{"compound": "LiCo2TeO6", "space_group": "P1, triclinic", "method": "r²SCAN+U", "total ms (with SOC) [μB per formula unit]": 1.00}
{"compound": "Mg3OsO6", "space_group": "R-3", "method": "DFT-r2SCAN", "total ms (with SOC) [μB per formula unit]": 1.91}
{"compound": "Y6IrBi2", "space_group": "P-62m, hexagonal", "method": "r²SCAN+rVV10", "total ms (with SOC) [μB per formula unit]": 3.27}
{"compound": "Rb2BiCo3F12", "space_group": "C2/m", "method": "r²SCAN+U", "total ms (with SOC) [μB per formula unit]": 2.00}
{"compound": "Sr6Rh2Sn", "space_group": "Immm, orthorhombic", "method": "DFT-r2SCAN", "total ms (with SOC) [μB per formula unit]": 1.34}
{"compound": "Ti4MoAu3", "space_group": "P4/mmm, tetragonal", "method": "DFT-r2SCAN", "total ms (with SOC) [μB per formula unit]": 2.91}
{"compound": "manganese silicon telluride", "space_group": "P-31c, trigonal", "method": "r²SCAN+rVV10", "total ms (with SOC) [μB per formula unit]": 5.00}
{"compound": "Ca6Bi3O", "space_group": "Cmc21, orthorhombic", "method": "r²SCAN+rVV10", "total ms (with SOC) [μB per formula unit]": 0.66}
{"compound": "Ca2BiPtO6", "space_group": "P21/c, monoclinic", "method": "DFT-r2SCAN", "total ms (with SOC) [μB per formula unit]": 0.93}
{"compound": "Ca6PdSb2", "space_group": "P-62m", "method": "r²SCAN+rVV10", "total ms (with SOC) [μB per formula unit]": 0.52}
{"compound": "VSiTe", "space_group": "P4/nmm, tetragonal", "method": "r²SCAN+rVV10", "total ms (with SOC) [μB per formula unit]": 0.17}
{"compound": "Y4CuBi", "space_group": "P21/m", "method": "DFT-r2SCAN", "total ms (with SOC) [μB per formula unit]": 1.68}
{"compound": "Ba6Rh2Te", "space_group": "P-31m, trigonal", "method": "DFT-r2SCAN", "total ms (with SOC) [μB per formula unit]": 1.52}
{"compound": "Ag3ThI2Cl6", "space_group": "C2/m", "method": "r²SCAN+rVV10", "total ms (with SOC) [μB per formula unit]": 0.00}
{"compound": "La5Pb3", "space_group": "P63/mcm, hexagonal", "method": "DFT-r2SCAN", "total ms (with SOC) [μB per formula unit]": 2.96}
{"compound": "La3Cu2Sn2", "space_group": "Immm, orthorhombic", "method": "DFT-r2SCAN", "total ms (with SOC) [μB per formula unit]": 0.80}
{"compound": "PaPu2O8", "space_group": "P1, triclinic", "method": "DFT-r2SCAN", "total ms (with SOC) [μB per formula unit]": 4.76}
{"compound": "Hf2Fe3Si4", "space_group": "Cmce, orthorhombic", "method": "DFT-r2SCAN", "total ms (with SOC) [μB per formula unit]": 3.99}